BiCuPdO in #129 was studied in r2SCAN+SOC, where its unit cell volume (Z = 2) equals 153.1 Å³.
VTiO4 in #2 was studied in r2SCAN+U, where its unit cell volume (12 atoms) equals 121.0 Å³ and its volume per atom equals 10.08 Å³.